compound; space group; case; theory; remark; result
Rb2SnPbAsBi; P3m1; P3m1 order with 50% unlike pairs; r²SCAN; -; formation energy -0.4 eV per atom
CsSr2Cl5; Immm; at 300 K; r2SCAN+rVV10; -; "frequency below which heat is carried in 100 nm grains (50%) 57 cm-1; frequency below which heat is carried in 100 nm grains (90%) 154 cm-1"
Ba2CdBiAs; Cmc21; -; r2SCAN+rVV10; -; "energy above hull 3 meV/atom; cohesive energy 3.33 eV/atom; density 6.25 g/cm³; formation energy with spin-orbit coupling -1.053 eV/atom"
Sn2PbS2I2; C2/m; -; HISS; -; "hole mass (harmonic mean over directions) 0.407 m_e; energy of mixing from Pb3S2I2 and Sn3S2I2 in the C2/m structure -11.83 meV/atom"
Ba2Pd6InBi; C2/m; -; r²SCAN; -; "mean Bader charge (Ba) 1.35 e; mean Bader charge (Pd) -0.51 e; mean Bader charge (In) 0.41 e; mean Bader charge (Bi) -0.02 e"
Ga5AlN6; C222; neutral vacancy on the nitrogen sublattice (next to 4 Ga), 24-atom cell, from the pure elements; HSE06; doubtful: it includes the strain energy of another functional's geometry; formation energy 4.0 eV
CaCuSn; Imm2; neutral vacancy on the tin sublattice, site 4d at 0 0.1 0.71, Sn-rich; r²SCAN; -; unrelaxed formation energy 2.52 eV
C10H14Cl6S2Sb2; P21/c; -; r2SCAN+rVV10; -; "mean Bader basin volume (Sb) 20.2 Å³; mean Bader basin volume (C) 9.5 Å³; mean Bader basin volume (H) 6.5 Å³; mean Bader basin volume (S) 27.6 Å³; mean Bader basin volume (Cl) 32.5 Å³"
K2LiCuCl6; P21/c; -; HSE06; -; "theoretical least direct gap 1.50 eV; theoretical band gap with spin-orbit coupling 1.48 eV"
Na3(CO3)2; Pnnm; -; r²SCAN; -; volume 12 Å³ per atom
Cu3VTe3S; R3m; copper on the vanadium site, in the growth that favours it most; r2SCAN with HSE06 band edges; -; "formation energy with Fermi level at valence band top (charge -3) 3.75 eV; formation energy with Fermi level at valence band top (charge -4) 5.18 eV"
orthorhombic P2O5 (100) contacted by cubic Nb3Au (100); -; -; r2SCAN+rVV10 with HSE06 band edges; this method failed a lab check: a barrier's change between two metals on one substrate; "electron barrier 0.71 eV; hole barrier 6.90 eV"
AgPtBr2F4; C2/m; -; r²SCAN; -; "electrons per atom (filled shells, Ag 4d) 9.8; band centre from the Fermi level (filled shells, Ag 4d) -1.63 eV; electrons per atom (filled shells, Pt 5d) 7.6; band centre from the Fermi level (filled shells, Pt 5d) -3.95 eV; electrons per atom (filled shells, Br 4p) 5.0; band centre from the Fermi level (filled shells, Br 4p) -2.88 eV"
AgCuHgSiTe4; I-4; -; r²SCAN; -; "density 6.360 g/cm³; mean distance to the nearest neighbour 2.621 Å; lattice constant a 6.278 Å; lattice constant c 12.06 Å; mean distance from the Hg site to its 4 nearest neighbours 2.881 Å"
Mg2TeSe; P3m1; p-type transport; r2SCAN + spin-orbit coupling; -; "highest power factor over relaxation time (300 K) 6.3 ×10¹⁰ W/(m K² s); highest power factor over relaxation time (600 K) 12 ×10¹⁰ W/(m K² s); highest power factor over relaxation time (900 K) 18 ×10¹⁰ W/(m K² s)"
CoTiO3; R-3; -; B3LYP; in its own antiferromagnetic order; net magnetic moment 0.0 μB per atom
C7H3NO4Pb; P21/c; -; r2SCAN+rVV10; -; "energy above hull 205 meV/atom; cohesive energy 5.54 eV/atom; density 3.43 g/cm³; formation energy with spin-orbit coupling -0.502 eV/atom"
Rb2SnAs2; Ibam; -; r2SCAN + spin-orbit coupling; The undoped crystal's own electrons and holes change the coefficient by 10 μV/K or more up to 10¹⁸ per cm³ at 900 K, and the second set's often at heavier doping and lower temperature too. Those values hang on the gap, and on giving electrons and holes the same relaxation time. r2SCAN usually makes a gap too narrow; "undoped Seebeck coefficient with scattering by density of states (600 K) -957 μV/K; undoped Seebeck coefficient with scattering by density of states (900 K) -596 μV/K"
MgGa2O4; Imma; -; r²SCAN; -; theoretical least direct gap 3.48 eV
In2CCl2; P-3m1; -; PBEsol; -; lowest optical phonon at the zone centre (negative if imaginary) 80.55 cm⁻¹
Cs2YbF5; C2/m; -; r²SCAN; -; hole mass (along b) 46 m_e
tetragonal HfSiS (001) covered by hexagonal YCo5 (0001); -; -; r2SCAN+rVV10; -; "work of separation 2.07 J/m²; shortest distance across 2.24 Å; contact potential -0.831 eV"
La4IrAsTe2; P2/m; -; r2SCAN+rVV10; -; "electrons per atom (filled shells, La 5d) 2.0; electrons per atom (filled shells, La 4f) 0.2; band centre from the Fermi level (filled shells, La 4f) -2.29 eV; electrons per atom (filled shells, Ir 5d) 8.0; band centre from the Fermi level (filled shells, Ir 5d) -2.69 eV; electrons per atom (filled shells, As 4s) 1.5"
Ta2Ru5As; Pbam; -; r²SCAN; -; "quadrupole coupling size (As) 80.1 MHz; highest NQR line (As) 42.1 MHz"
CaTa2Rh3; P4/mmm; -; r²SCAN; -; "permittivity at 633 nm (ε1) 5.2; permittivity at 633 nm (ε2) 16"
Ba2YInAg2S2Se4; C2/m; -; HSE06; -; theoretical band gap 1.4 eV
Pb2O3; P21/c; -; r²SCAN; -; "electron mass (at 30° from a) 0.66 m_e; electron mass (along b) 2.0 m_e; electron mass (at 30° from the normal to the ab plane) 6.1 m_e"
Ba2Pt3Ga; Pmm2; -; r²SCAN; -; bulk modulus 71 GPa
LaPd2Pt3; P6/mmm; -; r²SCAN; -; "shear modulus 67.1 GPa; Young's modulus 179 GPa; Poisson ratio 0.33; density 14 g/cm³; hydrostatic bulk modulus 175 GPa; universal anisotropy index 0.05"
ScRuZn5; P4/mmm; -; PET-OMat-S (machine-learned potential); -; "shear modulus (Hill average) 27.52 GPa; Young's modulus (Hill average) 73.95 GPa; elastic constant C11 130.4 GPa; elastic constant C12 24.58 GPa; elastic constant C13 76.70 GPa; elastic constant C33 104.7 GPa"
Ca2Ir2InGa3; Cm; -; r²SCAN; -; "plasma frequency 4.57 eV; rms Fermi velocity 5.73 ×10⁵ m/s; resistivity times mean free path 14.4 ×10⁻¹⁶ Ω m²; lowest plasma frequency 2.85 eV; highest plasma frequency 5.25 eV; resistivity times mean free path along best axis 10.7 ×10⁻¹⁶ Ω m²"
La2Zr2O7; Fd-3m; -; r²SCAN; without LO-TO splitting; highest zone-center phonon frequency 737 cm⁻¹